Calculated properties

With r2SCAN+rVV10 with HSE06 band edges, we obtain for R-3m CuAlO2(01-12) on R-3m CuCrO2(1-102) a valence band offset ΔEv (positive if lower in CuCrO2) of 0.152 eV and a conduction band offset ΔEc (positive if lower in CuCrO2) of 0.389 eV.

With r²SCAN, we obtain for TiVRhGa [F-43m] a mean atomic spin moment of vanadium including its induced spin density of 2.8 Bohr magnetons.